a-Si<sub>0.51</sub>La<sub>0.39</sub>Ti<sub>0.1</sub>O<sub>x</sub> by a learned potential => density 4.138 g/cm³, number density 68.386 atoms/nm³, mean coordination of the cations 5.400